DFT results

- MoS$_{2}$/PdSe$_{2}$ vdW heterojunction: r2SCAN+rVV10 interface binding energy 15.87 meV/Å^2, separation between the two sheets 3.293 Å, interface dipole 0.055 eV